DFT results

VPd4Pt3 [Pmmn] by r²SCAN → energy of formation -0.26 eV per atom